Computed values

Task: estimate the MACE-MPA-0 (machine-learned potential) result for AgPt [#156].
Answer: volume of the conventional unit cell 66.43 Å³ and number of formula units Z 2

Q: What does r2SCAN give for V2MoAl [P4/mmm]?
A: The unit-cell volume is 58.16 Å³ and the number of atoms in the cell is 4.

Task: estimate the PBEsol result for Li2RhH3 [#71].
Answer: unit cell volume (Z = 2) 91.68 Å³ and volume per atom 7.640 Å³

Q: What does r2SCAN give for KNaO [#194]?
A: The unit cell volume is 100.6 Å³ and the number of atoms in the cell is 6.

Task: estimate the PBEsol result for Zr4AuSnC2 [#187].
Answer: unit cell volume (Z = 1) 136.5 Å³

Q: What does r2SCAN give for Th2AsON [Cmmm]?
A: The unit cell volume is 788.8 Å³, the number of formula units Z is 8 and the volume per atom is 19.72 Å³.

Q: What does r2SCAN give for B7As3Sb4 [#146]?
A: The unit-cell volume (hexagonal axes, Z = 3) is 678.1 Å³.

Q: What does MACE-MPA-0 (machine-learned potential) give for ThTlLiSe3 [#63]?
A: The cell volume V (Z = 4) is 695.6 Å³.

Q: What does SOGGA give for ScSiGe [Cmcm]?
A: The unit-cell volume (Z = 4) is 203.5 Å³.

Q: What does r2SCAN give for monazite-type bismuth phosphate [#14]?
A: The volume of the unit cell (Z = 4) is 297.1 Å³ and the volume per atom is 12.38 Å³.

Q: What does r2SCAN give for Ba2Zn2As2O [P63/mmc]?
A: The conventional cell volume (Z = 2) is 325.8 Å³.

Q: What does GFN1-xTB (tight binding) give for carbon (C) [#166]?
A: The unit cell volume (hexagonal axes) is 103.2 Å³ and the number of atoms in the cell is 12.

Task: estimate the r2SCAN result for Ta2CrAl3 [#166].
Answer: volume of the conventional unit cell (hexagonal axes) 277.9 Å³ and number of formula units Z 3

Q: What does HSEsol give for Tl23Mg4AuCl32 [#65]?
A: The unit cell volume (Z = 2) is 3929 Å³ and the volume per atom is 32.74 Å³.

Task: estimate the PET-OMat-S (machine-learned potential) result for NiRh2Cu5 [#47].
Answer: volume of the unit cell (Z = 1) 99.17 Å³ and volume per atom 12.40 Å³

Task: estimate the PET-OMat-S+D3(BJ) (machine-learned potential) result for LiMgSb [#186].
Answer: cell volume (Z = 2) 136.8 Å³

Q: What does r2SCAN give for indium antimonide (InSb) [#123]?
A: The unit-cell volume is 115.6 Å³ and the number of atoms in the cell is 4.

Task: estimate the PBEsol result for Mo2WH3 [Cmcm].
Answer: unit cell volume (Z = 4) 206.9 Å³ and volume per atom 8.620 Å³

Task: estimate the PBE result for Sr2HfRuO6 [#124].
Answer: unit cell volume 263.6 Å³ and number of formula units Z 2

Q: What does LDA give for PdSnSb2 [Cmmm]?
A: The unit cell volume (Z = 2) is 191.2 Å³.

Task: estimate the r2SCAN result for BaMgLi2V2O8 [#147].
Answer: volume of the unit cell 169.6 Å³, number of formula units Z 1 and volume per atom 12.12 Å³

Task: estimate the r2SCAN result for Hf3CS2 [P63/mmc].
Answer: cell volume 187.2 Å³, number of formula units Z 2 and volume per atom 15.60 Å³

Task: estimate the PBEsol result for In3GaO6 [#146].
Answer: volume of the conventional unit cell (hexagonal axes) 358.3 Å³ and number of formula units Z 3

Task: estimate the LDA result for Fe3Co2 [#166].
Answer: volume of the unit cell (hexagonal axes) 158.5 Å³ and number of atoms in the cell 15

Task: estimate the r2SCAN result for ZnSb2O(PO4)2 [#19].
Answer: cell volume V (56 atoms) 823.2 Å³

Task: estimate the MACE-MPA-0 (machine-learned potential) result for Li2CoSnO4 [#10].
Answer: cell volume 82.43 Å³ and number of atoms in the cell 8

Task: estimate the GFN1-xTB (tight binding) result for aluminum phosphide (AlP) [#187].
Answer: volume of the conventional unit cell (Z = 1) 36.44 Å³

Q: What does LDA give for ordered Ga0.5Al0.5Ru [#225]?
A: The unit cell volume (16 atoms) is 209.1 Å³.

Task: estimate the PET-MAD-S 1.6 (machine-learned potential) result for Pb4GeSn3 [Amm2].
Answer: conventional cell volume (16 atoms) 587.2 Å³

Q: What does r²SCAN+rVV10 give for Fr2LiGdBr6 [#225]?
A: The cell volume is 1354 Å³, the number of formula units Z is 4 and the volume per atom is 33.86 Å³.

Q: What does PBEsol give for NiCo3Al2 [#123]?
A: The unit-cell volume is 66.15 Å³ and the number of atoms in the cell is 6.

Q: What does PBE give for ordered Ga0.2Al0.8P0.2As0.8 [#160]?
A: The cell volume V (hexagonal axes, 30 atoms) is 689.5 Å³.